DFT results

NiAs-type PtSn [P63/mmc] by DFT-PBEsol => unit cell volume 80.16 Å³, number of atoms in the cell 4